Calculated properties

When TiPd3Pt6 intermetallic (P21/m, monoclinic) is calculated with r²SCAN, the Ti 3d PDOS per atom integrated over occupied states is 2.7, the Ti 3d-band center vs. E_F (occupied states) is -3.12 eV, the Pd 4d PDOS per atom integrated over occupied states is 9.3, the Pd 4d-band center vs. E_F (occupied states) is -2.62 eV, the Pt 5d PDOS per atom integrated over occupied states is 8.9 and the Pt 5d-band center vs. E_F (occupied states) is -3.47 eV.

When A-site-ordered perovskite SrCu3Ru4O12 is calculated with r²SCAN, the Cu 3d PDOS per atom integrated over occupied states is 9.2, the Cu 3d-band center vs. E_F (occupied states) is -3.23 eV, the Ru 4d PDOS per atom integrated over occupied states is 6.0, the Ru 4d-band center vs. E_F (occupied states) is -3.76 eV, the O 2p PDOS per atom integrated over occupied states is 4.9 and the O 2p-band center vs. E_F (occupied states) is -5.03 eV.

We ran r²SCAN on ordered Cs0.5Rb0.5CdF3 (P4/mmm, tetragonal) and found that its Cs 5p PDOS per atom integrated over occupied states is 6.0, its VBM-referenced center of mass of the occupied Cs 5p partial DOS is -5.38 eV, its Rb 4p PDOS per atom integrated over occupied states is 6.0, its VBM-referenced center of mass of the occupied Rb 4p partial DOS is -7.97 eV, its Cd 4d PDOS per atom integrated over occupied states is 9.9 and its VBM-referenced center of mass of the occupied Cd 4d partial DOS is -5.23 eV.

When NiPd3Cu6 (P21/m) is calculated with r²SCAN, the Ni 3d PDOS per atom integrated over occupied states is 9.0, the Ni 3d-band center vs. E_F (occupied states) is -1.21 eV, the Pd 4d PDOS per atom integrated over occupied states is 9.5, the Pd 4d-band center vs. E_F (occupied states) is -2.78 eV, the Cu 3d PDOS per atom integrated over occupied states is 9.8 and the Cu 3d-band center vs. E_F (occupied states) is -2.45 eV.

When Cs4H2ClF (Imma, orthorhombic) is calculated with r2SCAN+rVV10, the F 2p PDOS per atom integrated over occupied states is 5.8 and the VBM-referenced center of mass of the occupied F 2p partial DOS is -2.92 eV.

When Ir4PtAl5 intermetallic (P4/mmm, tetragonal) is calculated with r²SCAN, the Ir 5d PDOS per atom integrated over occupied states is 8.2, the Ir 5d-band center vs. E_F (occupied states) is -3.89 eV, the Pt 5d PDOS per atom integrated over occupied states is 9.1, the Pt 5d-band center vs. E_F (occupied states) is -4.45 eV, the Al 3p PDOS per atom integrated over occupied states is 2.2 and the Al 3p-band center vs. E_F (occupied states) is -5.44 eV.

When ordered TiFe2Ge0.25Si0.75 (R-3m, rhombohedral) is calculated with r²SCAN, the Ti 3d PDOS per atom integrated over occupied states is 3.0, the VBM-referenced center of mass of the occupied Ti 3d partial DOS is -2.62 eV, the Fe 3d PDOS per atom integrated over occupied states is 7.1, the VBM-referenced center of mass of the occupied Fe 3d partial DOS is -1.85 eV, the Ge 4s PDOS per atom integrated over occupied states is 1.3 and the VBM-referenced center of mass of the occupied Ge 4s partial DOS is -10.24 eV.

When CuIn2Ga8 intermetallic (P4/mmm, tetragonal) is calculated with r²SCAN, the Ga 4s PDOS per atom integrated over occupied states is 1.2, the Ga 4s-band center vs. E_F (occupied states) is -5.80 eV, the Ga 4p PDOS per atom integrated over occupied states is 2.0 and the Ga 4p-band center vs. E_F (occupied states) is -3.87 eV.

When rubidium gadolinium bis(molybdate) (P-3m1, trigonal) is calculated with r²SCAN, the Mo 4d PDOS per atom integrated over occupied states is 3.4, the VBM-referenced center of mass of the occupied Mo 4d partial DOS is -3.18 eV, the O 2p PDOS per atom integrated over occupied states is 4.8 and the VBM-referenced center of mass of the occupied O 2p partial DOS is -1.48 eV.

We ran r²SCAN on Hf2RhIrGe2 (Pmc21) and found that its Hf 5d PDOS per atom integrated over occupied states is 3.0, its Hf 5d-band center vs. E_F (occupied states) is -2.82 eV, its Rh 4d PDOS per atom integrated over occupied states is 8.3, its Rh 4d-band center vs. E_F (occupied states) is -3.15 eV, its Ir 5d PDOS per atom integrated over occupied states is 8.0 and its Ir 5d-band center vs. E_F (occupied states) is -3.40 eV.

We ran r²SCAN on VFe11Si4 (vanadium iron silicide) (R-3m, rhombohedral) and found that its V 3d PDOS per atom integrated over occupied states is 4.0, its V 3d-band center vs. E_F (occupied states) is -2.66 eV, its Fe 3d PDOS per atom integrated over occupied states is 6.9, its Fe 3d-band center vs. E_F (occupied states) is -2.42 eV, its Si 3p PDOS per atom integrated over occupied states is 3.2 and its Si 3p-band center vs. E_F (occupied states) is -4.72 eV.

We ran r²SCAN on Sc3RuPd2Ge3 (Amm2) and found that its Ge 4s PDOS per atom integrated over occupied states is 1.4, its Ge 4s-band center vs. E_F (occupied states) is -9.16 eV, its Ge 4p PDOS per atom integrated over occupied states is 3.2 and its Ge 4p-band center vs. E_F (occupied states) is -3.08 eV.

When YSc2Ni9 intermetallic (R-3m, rhombohedral) is calculated with r²SCAN, the Y 4d PDOS per atom integrated over occupied states is 2.3, the Y 4d-band center vs. E_F (occupied states) is -2.86 eV, the Sc 3d PDOS per atom integrated over occupied states is 1.9, the Sc 3d-band center vs. E_F (occupied states) is -2.39 eV, the Ni 3d PDOS per atom integrated over occupied states is 8.9 and the Ni 3d-band center vs. E_F (occupied states) is -2.05 eV.

When Nb6C5 (niobium carbide) (P3112, trigonal) is calculated with r²SCAN, the Nb 4d PDOS per atom integrated over occupied states is 4.0, the C 2p PDOS per atom integrated over occupied states is 3.2 and the C 2p-band center vs. E_F (occupied states) is -4.72 eV.

We ran r²SCAN on Cr2MnPt9 intermetallic (P4/mmm, tetragonal) and found that its Cr 3d PDOS per atom integrated over occupied states is 4.9, its Cr 3d-band center vs. E_F (occupied states) is -2.06 eV, its Mn 3d PDOS per atom integrated over occupied states is 5.5, its Mn 3d-band center vs. E_F (occupied states) is -2.92 eV, its Pt 5d PDOS per atom integrated over occupied states is 9.0 and its Pt 5d-band center vs. E_F (occupied states) is -3.60 eV.

We ran r²SCAN on Sc2Zn16Ga (R3m) and found that its Ga 4p PDOS per atom integrated over occupied states is 3.6 and its Ga 4p-band center vs. E_F (occupied states) is -3.77 eV.